At the r2SCAN shifted to the HSE06 gap level, Na₂S₃Zr in C2/m shows a zero-frequency electronic refractive index of 2.39, a high-frequency dielectric constant of 5.72, an index of refraction n for 589 nm light of 2.59, a birefringence in the long-wavelength limit of 0.141, a Δn(589 nm) of 0.208 and an Abbe number V_d of 8.0.
At the DFT-r2SCAN level, Sc₁₀Sn₃Te₃ in P-62m shows a μ_Sn of -0.03 μB.
According to DFT-r2SCAN, O₈SnTi₃ in Immm (remark: has imaginary modes) has a frequency of the most unstable phonon mode of -93 cm⁻¹, an ω_max of 813 cm⁻¹ and a highest Γ-point LO phonon wavenumber of 798 cm⁻¹.
According to r2SCAN+SOC, BiLuO₃ in R3c has a calculated largest eigenvalue gap in the neighborhood of the Fermi level of 3.194 eV and a calculated occupied-unoccupied gap of 3.194 eV.
According to r2SCAN+U, LaMnO₆Sb in P312 has a calculated band-gap energy of 3.0 eV.
At the DFT-r2SCAN level, Ru₃Si₅Y₂ in Ibam shows an optical reflectivity R at 450 nm of 43 %, an optical reflectivity R at 550 nm of 43 %, an optical reflectivity R at 633 nm of 44 % and an optical reflectivity R at 650 nm of 45 %.
At the DFT-r2SCAN level, the Zn 2p core level of BaPtZn3 in Imma (reference: zinc, in space group 194) shows a binding energy below the Fermi energy of 1021.42 eV, a ΔBE of -0.38 eV, a core-level shift excluding final-state screening of -0.45 eV and a final-state contribution to the core-level shift of 0.06 eV.
According to DFT-r2SCAN, CuInY₄ in P2₁/m has a V_zz(Cu) of 7.04 ×10²¹ V/m², a Cu quadrupolar asymmetry parameter η_Q of 0.18, a size of the Cu NMR quadrupolar coupling C_Q of 37.5 MHz, a max. NQR freq. (Cu) of 18.8 MHz, a V_zz(In) of 5.36 ×10²¹ V/m² and an In quadrupolar asymmetry parameter η_Q of 0.53.
At the r2SCAN with spin–orbit coupling level, free holes in Cd₂S₃Zn in Imm2 shows an absolute Seebeck coefficient S(T = 900 K) at doping level N = 1e+18 cm⁻³ of 742 μV/K, an absolute Seebeck coefficient S(T = 900 K) at doping level N = 1e+19 cm⁻³ of 544 μV/K, an absolute Seebeck coefficient S(T = 900 K) at doping level N = 1e+20 cm⁻³ of 348 μV/K and an absolute Seebeck coefficient S(T = 900 K) at doping level N = 1e+21 cm⁻³ of 167 μV/K.
According to DFT-PBEsol, PtCd in P4/nmm has an enthalpy of formation of -0.1 eV per atom.
According to DFT-r2SCAN, GaIr₂Mg₃ in Fd-3m has a size of the Ga NMR quadrupolar coupling C_Q of 20.8 MHz and a max. NQR freq. (Ga) of 10.4 MHz.
At the PET-OMat-S (machine-learned potential) level, Ge₂MgPdSr in I-4m2 (shear strain of +4.5% between the [100] and [001] directions) shows a strain energy of 5.938 meV/atom and a shear stress σ_s of 2.035 GPa.